Sn2GeC9 (space group P3m1) was studied in HSE06, where its volume equals 10 Å³ per atom.
AlP(110) [F-43m] on ZnS(110) [F-43m] was studied in r2SCAN+rVV10 with HSE06 band edges, where its valence band offset ΔEv (positive if lower in ZnS) equals 0.73 eV.
Within r²SCAN, K3 O9 Os2 Y1 (space group P-3m1) is found to have a volume of 13 Å³ per atom.
Within PBEsol, B1 Sn3 Ta5 (space group P6_3/mcm) is found to have a formation energy of -0.2 eV/atom.